Computed values

We ran r2SCAN on Co1 Pt1 Rh2 in I-4m2, No. 119 (keeping the RuRh2Pt lattice) and found that its lowest optical phonon at the zone centre (negative if imaginary) is 113.7 cm⁻¹.